LiNi [P-6m2]; phonons alone in r2SCAN, at 300 K; electron λ_mfp (300 K, r2SCAN): 14.8 nm
rhombohedral Y₂NS [R3̄m, No. 166]; phonons alone in r2SCAN, at 300 K; electron λ_mfp (300 K, r2SCAN): 5.6 nm